Task: estimate the HSE06 result for molybdenum on a lattice site (14-fold site) in A15 Cr (1 out of 32).
Answer: energy of substitution 0.49 eV

Q: What does HSE06 give for Si substituting for Zn in chalcopyrite ZnGeAs2 (I-42d) (1 in 16) (remark: doubtful: it includes the strain energy of another functional's geometry)?
A: The energy of substitution is 2.37 eV.